DFT results

formula; symmetry; method; net magnetic moment per formula unit [μB]
MgTi2ON2; P4/nmm; r²SCAN; 0.00
Hg3As2O6; P-31m; r²SCAN; 0.00